Pb3Zn3(TeO6)(PO4)2 in P321 / DFT (r2SCAN) / vibrational entropy (50 K): 74 J/(mol K) / vibrational entropy (100 K): 193 J/(mol K) / vibrational entropy (200 K): 389 J/(mol K) / vibrational entropy (298 K): 543 J/(mol K) / vibrational entropy (600 K): 874 J/(mol K) / vibrational entropy (1000 K): 1150 J/(mol K)
SrMgPd in P4/nmm / DFT (r2SCAN) / energy above hull: 8 meV/atom / cohesive energy: 3.06 eV/atom / states at Fermi level: 0.36 per eV per atom / unenhanced Sommerfeld coefficient: 2.52 mJ/(mol K²) / density: 4.72 g/cm³